{"compound": "Mg4CuAg3Al4", "space_group": "P2/m, No. 10", "method": "PBEsol", "unit cell volume (12 atoms) [Å³]": 207.4}
{"compound": "Rb2Ga7Te", "space_group": "Cmce, No. 64", "method": "r2SCAN+rVV10", "unit cell volume (80 atoms) [Å³]": 2241, "volume per atom [Å³]": 28.01}
{"compound": "Ge2Bi2Se5", "space_group": "Cm, No. 8", "method": "LDA", "unit cell volume [Å³]": 468.0, "number of atoms in the cell": 18}
{"compound": "Mg2Cd2TeSe3", "space_group": "C2, No. 5", "method": "r2SCAN+rVV10", "unit cell volume (16 atoms) [Å³]": 459.8}
{"compound": "BaCu2SnS4", "space_group": "Ama2", "method": "r2SCAN+rVV10", "unit cell volume (Z = 4) [Å³]": 736.6}
{"compound": "KCdBi", "space_group": "P4/nmm, No. 129", "method": "r2SCAN+rVV10", "unit cell volume (6 atoms) [Å³]": 198.1}
{"compound": "AgAu5Si", "space_group": "P4/mmm, No. 123", "method": "r2SCAN", "unit cell volume [Å³]": 122.9, "number of atoms in the cell": 7}
{"compound": "CdSiP2 chalcopyrite", "method": "r2SCAN", "unit cell volume (Z = 4) [Å³]": 339.9, "volume per atom [Å³]": 21.24}
{"compound": "NaPdSi2", "space_group": "Cmcm, No. 63", "method": "PET-OMat-S (machine-learned potential)", "unit cell volume [Å³]": 295.6, "number of formula units Z": 4}
{"compound": "Sr2ScO4", "space_group": "I4/mmm", "method": "r2SCAN", "unit cell volume (14 atoms) [Å³]": 210.3}
{"compound": "Li2TeO4", "space_group": "Cmcm, No. 63", "method": "PBEsol", "unit cell volume [Å³]": 331.9, "number of formula units Z": 4, "volume per atom [Å³]": 11.85}
{"compound": "LaFe2Si2", "space_group": "I4/mmm, No. 139", "method": "PBE", "unit cell volume [Å³]": 163.1, "number of atoms in the cell": 10}
{"compound": "ErAuAl4Ge2", "space_group": "R-3m, No. 166", "method": "r2SCAN", "unit cell volume (hexagonal axes) [Å³]": 468.7, "number of formula units Z": 3, "volume per atom [Å³]": 19.53}
{"compound": "HfRu4Zn2Ge", "space_group": "P4/mmm", "method": "PBEsol", "unit cell volume (8 atoms) [Å³]": 112.3}
{"compound": "MnCoSn", "space_group": "P63/mmc", "method": "LDA", "unit cell volume (Z = 2) [Å³]": 82.28}
{"compound": "VPtTe4", "space_group": "P-3m1, No. 164", "method": "PBEsol", "unit cell volume [Å³]": 149.2, "number of atoms in the cell": 6, "volume per atom [Å³]": 24.86}